Computed values

Mo4 Ta1 V5 (space group #123) by DFT (r2SCAN) → orbital-resolved DOS at EF for Ta 5d (eV⁻¹ per Ta atom) 0.87, orbital-resolved DOS at EF for V 3d (eV⁻¹ per V atom) 0.95, orbital-resolved DOS at EF for Mo 4d (eV⁻¹ per Mo atom) 0.57
AlB2-type NbB2 (space group #191) by DFT (r2SCAN) → Nb 4d PDOS per atom integrated over occupied states 4.1, centroid of the occupied Nb 4d PDOS (EF = 0) -4.56 eV, B 2p PDOS per atom integrated over occupied states 2.5, centroid of the occupied B 2p PDOS (EF = 0) -6.24 eV